ZrAu2Zn3 (space group P6/mmm) / DFT (r2SCAN) / cell volume V (Z = 1): 101.0 Å³
SrPd2AsSb (space group I4mm) / DFT (PBE) / cell volume V: 223.6 Å³ / number of formula units Z: 2
Ca3TaNb3N8 (space group R-3m) / DFT (r2SCAN) / cell volume V (hexagonal axes, 45 atoms): 572.0 Å³
Gd2SnS2Br4 (space group P-3m1) / r2SCAN+rVV10 / cell volume V (9 atoms): 273.3 Å³
MoMnFeZn (space group F-43m) / CHGNet 0.3.0 (machine-learned potential) / cell volume V: 206.7 Å³ / number of formula units Z: 4
AgCo (space group P-6m2) / PET-OMat-S (machine-learned potential) / cell volume V (Z = 1): 29.10 Å³
AlGe3N5 (space group C2/m) / hybrid DFT (HSE06) / cell volume V (108 atoms): 1287 Å³
IrV3Te8 (space group C2/m) / r2SCAN+rVV10 / cell volume V (Z = 4): 1247 Å³
In2PAs (space group R3m) / PET-OMAD-S (machine-learned potential) / cell volume V (hexagonal axes): 643.0 Å³ / number of formula units Z: 6
Rb2HgSe (space group Fm-3m) / hybrid DFT (HSE06) / cell volume V (Z = 4): 582.9 Å³
ScFe2P2 (space group I4/mmm) / DFT (r2SCAN) / cell volume V: 126.2 Å³ / number of atoms in the cell: 10
Si2GeS6 (space group Fdd2) / GAM / cell volume V: 1906 Å³ / number of formula units Z: 8 / volume per atom: 26.47 Å³
Ba2LaBiO6 (space group R-3) / TM / cell volume V (hexagonal axes, Z = 3): 511.5 Å³
TaHfCN (space group Pmm2) / DFT (PBE) / cell volume V: 95.14 Å³ / number of formula units Z: 2
ordered Hf2.5Zr0.5S4 (space group Pm) / DFT (r2SCAN) / cell volume V: 267.7 Å³ / number of atoms in the cell: 14
Rb2HfTeO6 (space group Fm-3m) / DFT (r2SCAN) / cell volume V (40 atoms): 532.8 Å³ / volume per atom: 13.32 Å³